Calculations on BaLu$_{2}$Te$_{4}$ [Pnma] with MPB, on r2SCAN with the gap of HSE06 (remark: the shortest wavelength that was tried) yield a shortest wavelength with anomalous dispersion in a waveguide of 983 nm.